Simulation summary

compound  symmetry  functional  calculated onset above band gap [eV]  onset of direct absorption at 10 per μm [eV]  direct absorption at 589 nm [per μm]  efficiency of an ideal solar cell 0.5 μm thick by direct absorption [%]
ULa2Cs2S6  C2/m, No. 12  r²SCAN+rVV10 shifted to the HSE06 gap  0.78  4.53  0.00  1.9